Crystal; Space group; System; Method; Remark; Result
europium bismuth hafnium oxide (Eu3BiHf4O14); R-3m; -; DFT (r2SCAN); -; volume 13.5 Å³/atom
O3Rb2Te; P-3; -; hybrid DFT (HSE06); -; heat of formation -1.47 eV atom⁻¹
Ag2P2Si; I-42d; holes in the valence band; r²SCAN + SOC; The undoped crystal's own electrons and holes change the coefficient by 10 μV/K or more up to 10¹⁸ per cm³ at 600 K and up to 10¹⁹ at 900 K, and the second set's often at heavier doping and lower temperature too. Those values, of which some even have their sign reversed, hang on the gap, and on giving electrons and holes the same relaxation time. r2SCAN usually makes a gap too narrow. HSE06 gives these bands a gap of 0.62 eV; "maximum power factor per unit relaxation time (PF/τ) at 300 K 7.8 ×10¹⁰ W/(m K² s); maximum power factor per unit relaxation time (PF/τ) at 600 K 26 ×10¹⁰ W/(m K² s); maximum power factor per unit relaxation time (PF/τ) at 900 K 41 ×10¹⁰ W/(m K² s)"
calcium copper arsenide (Ca2Cu3As4); Ibam; -; DFT (r2SCAN); -; "optical reflectivity R at 450 nm 40 %; optical reflectivity R at 550 nm 42 %; optical reflectivity R at 633 nm 41 %; optical reflectivity R at 650 nm 41 %"
ScNbFe4 intermetallic; F-43m; -; DFT (r2SCAN); -; "stiffness matrix element C11 231 GPa; stiffness matrix element C12 88.4 GPa; stiffness matrix element C44 98.7 GPa"
Na2AgZrF8; Cmmm; -; DFT (r2SCAN); -; me*[100] 34 m_e
Cu3RuO6; R-3; -; DFT (r2SCAN); -; magnetization M 0.10 Bohr magnetons per atom
S; C2221; -; GLLB-SC; -; calculated smallest direct gap 3.179 eV
LaPtZn2Al intermetallic; Imm2; -; DFT (r2SCAN); -; "L* value 80; CIELAB red-green coordinate a* 2; yellowness (b*) 4; CIELAB chroma 5"
C10H12CoN2O6S; C2/c; -; hybrid DFT (HSE06); -; calculated min. direct gap 3.77 eV
CuZn19SnGe19N40; P1; -; DFT (r2SCAN); -; volume 11.4 Å³/atom
ordered Pd2Si0.5Ge0.5; Imma; -; MACE-MPA-0 (machine-learned potential); without LO-TO splitting; highest phonon wavenumber at q = 0 (without LO–TO splitting) 395 cm-1